First-principles data

Hf₄Au₄InGa₃ intermetallic (space group P4̄3m) by DFT (PBEsol) -> unit cell volume 243.5 Å³, number of formula units Z 1, volume per atom 20.29 Å³